[r²SCAN] Y2IrGe (yttrium iridium germanide) (space group P21/m): states at the Fermi level per eV per atom of its element (Y 4d) = 0.57, states at the Fermi level per eV per atom of its element (Ir 5d) = 0.52, states at the Fermi level per eV per atom of its element (Ge 4s) = 0.035, states at the Fermi level per eV per atom of its element (Ge 4p) = 0.80
[r²SCAN] Zr3ZnS (space group Cmcm): states at the Fermi level per eV per atom of its element (Zr 4d) = 1.20, states at the Fermi level per eV per atom of its element (Zn 3d) = 0.036, states at the Fermi level per eV per atom of its element (S 3p) = 0.053
[r²SCAN] Ca4Ni3In16 (space group P4/mmm): states at the Fermi level per eV per atom of its element (Ca 3d) = 0.36, states at the Fermi level per eV per atom of its element (Ni 3d) = 0.40, states at the Fermi level per eV per atom of its element (In 5s) = 0.074, states at the Fermi level per eV per atom of its element (In 5p) = 0.29
[r²SCAN] ordered Mg0.5Zn0.5Ga (space group P4/mmm): states at the Fermi level per eV per atom of its element (Zn 3d) = 0.011, states at the Fermi level per eV per atom of its element (Ga 4s) = 0.099, states at the Fermi level per eV per atom of its element (Ga 4p) = 0.34
[r²SCAN] La2Rh3PtSi4 (lanthanum rhodium platinum silicide) (space group P-4m2): states at the Fermi level per eV per atom of its element (La 5d) = 0.67, states at the Fermi level per eV per atom of its element (La 4f) = 0.071, states at the Fermi level per eV per atom of its element (Rh 4d) = 0.51, states at the Fermi level per eV per atom of its element (Pt 5d) = 0.32, states at the Fermi level per eV per atom of its element (Si 3p) = 0.40
[r²SCAN] intermetallic Y3Ni2Al7 (space group R-3m): states at the Fermi level per eV per atom of its element (Y 4d) = 0.78, states at the Fermi level per eV per atom of its element (Ni 3d) = 0.39, states at the Fermi level per eV per atom of its element (Al 3p) = 0.25
[r²SCAN] intermetallic Cr3Mn (space group P4/mmm): states at the Fermi level per eV per atom of its element (Cr 3d) = 0.46, states at the Fermi level per eV per atom of its element (Mn 3d) = 0.25
[r²SCAN] intermetallic Mg2Hf3Ag2 (space group Cmmm): states at the Fermi level per eV per atom of its element (Hf 5d) = 1.05, states at the Fermi level per eV per atom of its element (Ag 4d) = 0.039
[r²SCAN] intermetallic Zr5Ta (space group Cm): states at the Fermi level per eV per atom of its element (Zr 4d) = 0.81, states at the Fermi level per eV per atom of its element (Ta 5d) = 0.97
[r²SCAN] intermetallic Ni6Pt5Ga (space group Immm): states at the Fermi level per eV per atom of its element (Ni 3d) = 1.45, states at the Fermi level per eV per atom of its element (Pt 5d) = 0.62, states at the Fermi level per eV per atom of its element (Ga 4s) = 0.054, states at the Fermi level per eV per atom of its element (Ga 4p) = 0.23
[r²SCAN] intermetallic V2W3 (space group P-1): states at the Fermi level per eV per atom of its element (V 3d) = 0.72, states at the Fermi level per eV per atom of its element (W 5d) = 0.28
[r²SCAN] La2Pt6As (lanthanum platinum arsenide) (space group C2/m): states at the Fermi level per eV per atom of its element (La 5d) = 0.27, states at the Fermi level per eV per atom of its element (La 4f) = 0.038, states at the Fermi level per eV per atom of its element (Pt 5d) = 0.26, states at the Fermi level per eV per atom of its element (As 4s) = 0.056, states at the Fermi level per eV per atom of its element (As 4p) = 0.38